Calculated properties

Calculations on YNaGe2S4 (P2/m) with SCAN+rVV10 yield a unit cell volume of 167.1 Å³ and a number of formula units Z of 1.

With PBEsol, we obtain for CdLaAu2Zn2 (P-3m1) (remark: doubtful: it relaxed to a cell whose proportions differ from the given one's by over 8%) a unit cell volume of 120.4 Å³ and a number of formula units Z of 1.

With r²SCAN, we obtain for Li4PaHf3S8 (R-3m) a unit cell volume (hexagonal axes, Z = 3) of 865.4 Å³ and a volume per atom of 18.03 Å³.

With r²SCAN, we obtain for MgAuIn (P-62m) a unit cell volume (9 atoms) of 181.3 Å³.

Calculations on titanium orthosilicate (TiSiO4) (I4_1md) with rigid-ion Morse (force field) yield a unit cell volume (24 atoms) of 226.2 Å³ and a volume per atom of 9.426 Å³.

With MACE-MPA-0+D3(BJ) (machine-learned potential), we obtain for HfTi2GeO8 (Imm2) a unit cell volume of 258.3 Å³ and a number of formula units Z of 2.

With r²SCAN, we obtain for MgTiRh (P4/nmm) a unit cell volume of 97.44 Å³ and a number of formula units Z of 2.

With r²SCAN+SOC, we obtain for CaMgIn (P4/nmm) a unit cell volume (6 atoms) of 166.9 Å³.

Calculations on ZnTe (P63mc) with bond-order (force field) yield a unit cell volume (12 atoms) of 328.8 Å³ and a volume per atom of 27.40 Å³.

With r²SCAN+rVV10, we obtain for Mg2IrAg (P4/mmm) a unit cell volume of 64.28 Å³ and a number of atoms in the cell of 4.

Calculations on Ca2ZrPtO6 (C2/m) with PBEsol yield a unit cell volume of 238.2 Å³ and a number of formula units Z of 2.

With vdW-DF3-opt2, we obtain for Rh5Sn (R32) a unit cell volume (hexagonal axes, 18 atoms) of 264.8 Å³.

Calculations on CoAu (R-3m) with PBEsol yield a unit cell volume (hexagonal axes) of 84.28 Å³ and a number of formula units Z of 3.

With r²SCAN, we obtain for CaCdO2 (R-3m) a unit cell volume (hexagonal axes) of 160.0 Å³ and a number of atoms in the cell of 12.

Calculations on ZnAlAsSe (R3m) with PBEsol+D3 yield a unit cell volume (hexagonal axes) of 264.7 Å³ and a number of atoms in the cell of 12.

With PBEsol, we obtain for La2Ag3AuSi4 (C222) a unit cell volume of 381.1 Å³, a number of formula units Z of 2 and a volume per atom of 19.05 Å³.

Calculations on NaCrF4 (Fdd2) with r²SCAN+U yield a unit cell volume (48 atoms) of 581.3 Å³ and a volume per atom of 12.11 Å³.

With r²SCAN, we obtain for Ta2Nb4OsAu2 (I4/mmm) a unit cell volume of 315.0 Å³ and a number of atoms in the cell of 18.

With AM05, we obtain for AuBeAs (P63mc) a unit cell volume (Z = 2) of 100.8 Å³.

Calculations on Fe2CoIr (Fm-3m) with PBE yield a unit cell volume (Z = 4) of 204.2 Å³.

Calculations on hexagonal cesium magnesium chloride with HSE06 yield a unit cell volume of 293.3 Å³ and a number of atoms in the cell of 10.

Calculations on In2PbI6 (R3) with vdW-DF3-opt2 yield a unit cell volume (hexagonal axes) of 1101 Å³ and a number of formula units Z of 3.

Calculations on fcc molybdenum with r²SCAN yield a unit cell volume (4 atoms) of 63.66 Å³ and a volume per atom of 15.92 Å³.

Calculations on cubic BaZrO3 (Pm-3m) with SevenNet-0 (machine-learned potential) yield a unit cell volume of 77.02 Å³ and a number of atoms in the cell of 5.